Q: What does r2SCAN+D3(BJ) give for C6H4BrNO [P21] (at 2 GPa) (remark: doubtful)?
A: The electron effective mass is 5.07 m0.

Task: estimate the r²SCAN result for a self-trapped hole in olivine-type Mg2SiS4 [Pnma].
Answer: trapping energy 0.09 eV, E$_{t}$ − E$_{v}$ 0.79 eV and structural distortion energy ΔE$_{dist}$ 0.70 eV

Task: estimate the r²SCAN result for Sr2Pd6ZnAs [C2/m].
Answer: minimum Pd–As interatomic distance 2.43 Å, minimum Pd–Zn interatomic distance 2.52 Å and minimum Sr–Pd interatomic distance 3.14 Å

Q: What does r2SCAN+rVV10 give for Ba(110) on ThO2(111) (fluorite structure) (remark: this method failed a lab check: a work of adhesion's change between two substrates)?
A: The ideal work of separation is 0.61 J m⁻², the metal–substrate work of adhesion W$_{a}$ (not exceeding 2σ_metal) is 0.61 J m⁻² and the contact angle is 58 degrees.

Q: What does r2SCAN+rVV10 give for tin-119 Mössbauer spectra of rhombohedral BaBe$_{2}$SnCl$_{8}$ [R$\bar{3}$]?
A: The Sn isomer shift relative to CaSnO$_{3}$ or SnO$_{2}$ is 4.41 mm/s, the tin quadrupole splitting Δ is 0.12 mm/s, the EFG V$_{zz}$ (Sn) is -1.43 ×10²¹ V/m² and the asymmetry parameter of the electric field gradient at Sn is 0.00.

Q: What does r2SCAN with HSE06 band edges give for Ca on Ba's site in BaCa(CO3)2 [P21/m] (in the growth that favours it most)?
A: The E$_{form}$ at the VBM (q = +1) is -0.58 eV, the E$_{form}$ at the VBM (q = 0) is 0.51 eV, the E$_{form}$ at the VBM (q = -1) is 6.18 eV, the E$_{form}$ at the VBM (q = -2) is 11.59 eV and the E$_{form}$ at the VBM (q = -3) is 17.97 eV.

Task: estimate the r²SCAN result for tetragonal TiIr$_{2}$O$_{6}$ [P$\bar{4}$2$_{1}$m].
Answer: atomic volume 10.6 Å³/atom

Q: What does r²SCAN give for a P–P defect pair (P$_\text{Ge}$–P$_\text{Si}$) in zinc-blende Si$_{0.5}$Ge$_{0.5}$ [F$\bar{4}$3m] (an ordered alloy) (remark: P_Ge–P_Si(+2) can rearrange into a lower defect; P_Ge–P_Si can rearrange into a lower defect)?
A: The lowest energy found at a separation of 4.6 Å relative to the nearest-neighbor pair (charge state +2) is -0.55 eV.

Task: estimate the r²SCAN result for rhombohedral MgAl$_{2}$As$_{2}$ [R$\bar{3}$m].
Answer: shear modulus μ 41 GPa and Young's modulus (Y) 103 GPa

Task: estimate the Boltzmann equation in PET-MAD, on a structure that the potential relaxed and DFT didn't result for cubic Ag$_{3}$In$_{2}$V$_{3}$O$_{12}$ [Ia$\bar{3}$d] (temperature: 300).
Answer: direction-averaged lattice thermal conductivity at room temperature from the phonon BTE with a machine-learning interatomic potential 1.24 W m⁻¹ K⁻¹, largest principal value of the lattice thermal conductivity tensor at room temperature (machine learning interatomic potential, phonon BTE) 1.24 W m⁻¹ K⁻¹, Boltzmann-transport lattice thermal conductivity κ$_{l}$ along the poorest-conducting direction at room temperature from a machine-learned force field 1.24 W m⁻¹ K⁻¹, lattice thermal conductivity anisotropy ratio κ$_{max}$/κ$_{min}$ at room temperature (BTE, machine-learned potential) 1.00, Tr(κ$_{L}$)/3 of the isotope-pure crystal at room temperature from the phonon Boltzmann equation with an ML interatomic potential 1.25 W m⁻¹ K⁻¹ and mean relative phonon linewidth at room temperature (BTE, machine-learning potential) 5.23 %

Task: estimate the r2SCAN with HSE06 band edges result for a Cu-on-Au antisite (Cu$_\text{Au}$) in hexagonal CuAuGa$_{2}$O$_{4}$ [P$\bar{6}$m2] (in the growth that favours it most) (remark: Its formation energy is below zero at every Fermi level, so either the crystal takes up this defect in bulk, or a competing phase that would limit it isn't listed).
Answer: formation energy ΔE$_{f}$ with the Fermi level at the center of the bandgap -0.66 eV

Task: estimate the HSE06 result for Na5CeSe4 [Immm].
Answer: computed electronic band gap 2.93 eV

Q: What does HSE06 give for a triclinic C$_{9}$H$_{11}$Cu$_{2}$N$_{15}$(001) slab [P$\bar{1}$] (HN-terminated, with N beneath, from the bulk band edges)?
A: The surface ionization energy is 6.93 eV.

Q: What does PBEsol give for tetragonal B$_{2}$NP [I$\bar{4}$2d] (-3.6% biaxial strain in the (001) plane, other dimensions held)?
A: The computed smallest valence-to-conduction band gap at the same k-point is 2.485 eV.

In the lab, InAsO4(H2O) (triclinic) shows a density of 4.598 g/cm³ (calculated from X-ray cell).
Task: estimate the r²SCAN result for triclinic InAsO$_{4}$·H$_{2}$O [P$\bar{1}$].
Answer: energy above hull (E$_{hull}$) 0.0 meV per atom, E$_{coh}$ 4.11 eV atom⁻¹ and density 4.56 g/cm³

Task: estimate the r2SCAN+rVV10 and r2SCAN result for trigonal molybdenum sulfoselenide [P$\bar{3}$m1].
Answer: electron Fröhlich coupling constant 0.022, electron-polaron binding energy E$_{b}$ 0.77 meV, electron polaron effective mass 0.64 m0, dimensionless Fröhlich hole–phonon coupling constant 0.027, binding energy of the hole polaron 0.95 meV and hole polaron effective mass 0.92 m0